ZrSc3Li3Se8 (R-3m) / HSE06 / theoretical lowest direct bandgap: 1.66 eV / theoretical energy gap including spin-orbit interaction: 1.50 eV / theoretical direct gap Eg,dir with spin-orbit coupling included: 1.50 eV